First-principles data

Within r²SCAN, orthorhombic TcP3 (space group Pnma) is found to have an electronic permittivity of 18.7, an ionic permittivity of 11.5, a refractive index of 4.32, a birefringence of 0.318, a reflectance below the gap of 0.390 and an electronic polarisability of 12.6 Å³ per formula unit.